Calculated properties

Calculations on SnAlSbO6 in P312, No. 149 with hybrid DFT (HSE06) yield a unit-cell volume of 95.40 Å³ and a number of formula units Z of 1.